First-principles data

formula  symmetry  functional  result
MoNi4Pd2  P1  r²SCAN  distance to the convex hull 87 meV per atom; cohesive energy 4.60 eV/atom; density of states at the Fermi level 0.94 per eV per atom; Sommerfeld parameter γ from the bare DOS at EF 15.54 mJ/(mol K²); ρ 10.36 g/cm3
AuIn2 with Al on 6 of 14 In sites  -  r²SCAN  (V_compound − V_elements)/V_elements 3.20 %; energy of formation ΔEf -0.3442 eV/atom; energy relative to competing phases 0.0412 eV/atom
Heusler Ni2ZrGa  Fm-3m  r²SCAN  CV,m at 50 K 33.2 J/(mol K); CV,m at 100 K 68.4 J/(mol K); CV,m at 200 K 90.0 J/(mol K); CV,m at 298 K 95.2 J/(mol K); CV,m at 600 K 98.4 J/(mol K); CV,m at 1000 K 99.2 J/(mol K)
TaVB₄  Immm  PBEsol+DMFT  linear specific heat coefficient γ 7.092 mJ/(mol K²)